Calculated properties

formula & space group & system & theory & result \\
\hline
BaSrCo2Ga2Sn4 & Amm2 & - & PBEsol+DMFT & Sommerfeld coefficient 21.43 mJ/(mol K²) \\
Hg$_2$Ag$_2$AsI$_3$ & P$\bar{4}$m2 & temperature: 600 & self-consistent phonons (a learned potential corrected by r2SCAN, on DFT's structure as the potential relaxed it when warm) & vibrational entropy at 600 K by SCPH in a potential corrected to r2SCAN 572.0 J/(mol K); anharmonicity measure σ^A at 600 K without zero-point motion (SCPH, r2SCAN-corrected potential) 0.56 \\
Pt$_2$Rh & P$\bar{3}$m1 & - & PET-OMAD-S (machine-learned potential) & S_298.15 110.43 J/(mol K) \\
CsRe(CN)$_3$ & Fm$\bar{3}$m, #225 & - & r²SCAN & E$_{hull}$ 0.0 meV atom⁻¹; cohesive energy per atom 5.89 eV per atom; DOS(E$_F$) 0.19 per eV per atom; unenhanced Sommerfeld coefficient γ 3.68 mJ/(mol K²); crystal density 4.62 g/cm3; formation energy with SOC -0.207 eV per atom \\
Pt$_3$Ni & R$\bar{3}$m & - & PBEsol+DMFT & Sommerfeld coefficient 25.720 mJ/(mol K²) \\
Sc3Zr13 & Amm2 & - & r²SCAN & E$_{hull}$ 21 meV atom⁻¹; cohesive energy per atom 5.38 eV per atom; DOS(E$_F$) 0.72 per eV per atom; unenhanced Sommerfeld coefficient γ 27.4 mJ/(mol K²); crystal density 5.81 g/cm3 \\
NiSb$_2$ with 2/8 substitution of Ni atoms by Cu and 3/16 substitution of Sb atoms by Sn & - & - & r²SCAN & volume change on formation from the elements -10.9 %; formation energy -0.130 eV/atom; energy above the convex hull of competing phases 0.029 eV/atom \\
Ni2TeSe & Amm2 & - & r²SCAN & E$_{hull}$ 118 meV atom⁻¹; cohesive energy per atom 3.68 eV per atom; DOS(E$_F$) 0.52 per eV per atom; unenhanced Sommerfeld coefficient γ 4.88 mJ/(mol K²); crystal density 7.49 g/cm3; formation energy with SOC -0.151 eV per atom \\
B2 RuTa & - & - & PBEsol+DMFT & Sommerfeld coefficient 9.698 mJ/(mol K²) \\
IrFe$_2$Zr$_3$ & P4/mmm & - & PBEsol+DMFT & Sommerfeld coefficient 32.316 mJ/(mol K²) \\
ZrNiGe4 & P4/mmm & -2% biaxial strain in the (001) plane & PBEsol+DMFT & Sommerfeld coefficient 5.952 mJ/(mol K²) \\
Ga$_2$CuIr$_2$FeTi$_2$ & P$\bar{4}$m2 & (001) plane strained biaxially by -1.5% & PBEsol+DMFT & Sommerfeld coefficient 16.032 mJ/(mol K²) \\